SnSbAs2 (Cm) by HSE06 -> density of states within about 0.2 eV of the Fermi energy 0.395 states/eV per atom, average Fermi velocity 10.27 10⁵ m/s
Fe4PtPd (F-43m), +1% uniaxial deformation along [001] by LDA -> density of states within about 0.2 eV of the Fermi energy 0.795 states/eV per atom, DOS spin polarization near E_F -4.43 %, maximum local spin moment 2.175 μ_B, strain energy per atom 0.786 meV per atom, stress along the uniaxial loading direction (positive for tension) 2.350 GPa
FeTi2Ga2 (P4/mbm) by r2SCAN -> density of states within about 0.2 eV of the Fermi energy 0.581 states/eV per atom, DOS spin polarization near E_F 8.60 %, maximum local spin moment 2.682 μ_B
hafnium ditelluride (P63mc), biaxially strained by -0.8% in the (0001) plane by rev-vdW-DF2 -> density of states within about 0.2 eV of the Fermi energy 0.307 states/eV per atom, strain energy per atom 0.846 meV per atom, mean in-plane stress σ_∥ (positive = tensile) -0.592 GPa
ZnSb2 (Immm), constrained to the MgSb2 lattice by LDA -> density of states within about 0.2 eV of the Fermi energy 0.463 states/eV per atom
TaNbMo8 (Cmmm), +2% biaxial strain in the (001) plane by LDA (remark: doubtful) -> density of states within about 0.2 eV of the Fermi energy 0.519 states/eV per atom
yttrium monocarbide (Cmcm) by r2SCAN -> density of states within about 0.2 eV of the Fermi energy 0.432 states/eV per atom, average Fermi velocity 4.921 10⁵ m/s
Fe3PbGe2 (P-6m2) by LDA -> density of states within about 0.2 eV of the Fermi energy 1.026 states/eV per atom, DOS spin polarization near E_F -11.71 %, maximum local spin moment 1.972 μ_B
Ta3Ti2W3 (Immm), -1.6% uniaxial deformation along [001] by BLYP -> density of states within about 0.2 eV of the Fermi energy 1.094 states/eV per atom
Hf2Ti2N3 (I4/mmm) by optPBE-vdW -> density of states within about 0.2 eV of the Fermi energy 0.595 states/eV per atom
ZrVW4 (F-43m) by LAK -> density of states within about 0.2 eV of the Fermi energy 0.530 states/eV per atom
ordered Ta0.5Nb0.5Co (P21/m) by vdW-DF2 -> density of states within about 0.2 eV of the Fermi energy 0.655 states/eV per atom